DFT results

Compound; Theory; E_surf [J/m²]
tetragonal GeP(100) slab; r2SCAN; 0.37